Crystal  Symmetry  Case  Functional  Remark  Result
amorphous AlSiZrON (22.3 at.% Al, 8.3 at.% Si, 7.2 at.% Zr, 57.9 at.% O and 4.4 at.% N)  -  -  r2SCAN with HSE06's shift  a learned potential made the glass  calculated Tauc optical gap 5.35 eV; index of refraction at 633 nm 1.782
Hf₂RuAl₃  R3̄m, #166  -  DFT-r2SCAN  -  L* 78; color coordinate a* 0.00; CIE b* 6; chroma C* 6
K₃EuSi₃O₈(OH)₂  Pnma, #62  -  DFT-HSE06  -  calculated VBM–CBM gap 4.09 eV
RbTbZnTe₃  Cmcm, #63  -  r2SCAN and r2SCAN+rVV10  -  high-frequency dielectric constant 6.25; phonon contribution to the static permittivity 5.73; refractive index 2.50; optical anisotropy Δn 0.441; reflectance in the transparent region below the gap 0.184; αe 30.9 Å³ per formula unit
C₁₈H₁₆Cl₂N₄Pd  P1̄, #2  -  HSE06+D3  doubtful  me* 8.34 m_e
SrMnSi₂O₆  C2/c, #15  at 600 K  r2SCAN+U  -  frequency below which phonons contribute 50% of κL 90 cm⁻¹; frequency below which phonons contribute 90% of κL 524 cm⁻¹
CaPdNiP₂  I4̄m2, #119  +1.2% uniaxial strain along [001]  DFT-r2SCAN  -  average transverse strain -0.390 %
ScZrIn₃  P2₁/c, #14  -  DFT-r2SCAN  -  N(EF) 0.57 per eV per atom
AsPO₅  P2₁2₁2₁, #19  -  DFT-r2SCAN  -  0 K compliance matrix element S11 4.15 1/TPa; 0 K compliance matrix element S22 12.7 1/TPa; 0 K compliance matrix element S33 8.28 1/TPa; 0 K compliance matrix element S12 -1.16 1/TPa; 0 K compliance matrix element S13 -1.22 1/TPa; 0 K compliance matrix element S23 -5.77 1/TPa
ordered Cd₀.₈Zn₀.₂S  R3m, #160  S-on-Cd antisite defect, site 3a at 0 0 0.2, in the growth that favours it most  r2SCAN with HSE06 band edges  -  energy of defect formation with the Fermi level at the gap centre 2.09 eV
Cs₃LaAc₂Te₆  C2/m, #12  -  r2SCAN+rVV10  -  calculated VBM–CBM gap 2.05 eV
Sr₃Al₂NbO₉  P3̄m1, #164  -  DFT-r2SCAN  -  calculated VBM–CBM gap 0.00 eV